formula; symmetry; method; unit-cell volume (6 atoms) [Å³]
SrSn2Se3; P-3m1; GGA-PBEsol; 167.4